r²SCAN predicts that MnBe$_{2}$ (space group P6$_{3}$/mmc, #194) has a conventional cell volume (Z = 4) of 112.2 Å³.